Calculations on C5H5F5O2Zn (space group P-1) with r2SCAN+rVV10 yield a hole effective mass along a direction 7° from [11−1] of 4.0 mₑ and a hole effective mass along a direction 3° from [1−11] of 22 mₑ.

Calculations on Ba8PdAu4 (space group R-3m) with r2SCAN yield a ρλ along the worst axis of 50.7 ×10⁻¹⁶ Ω m².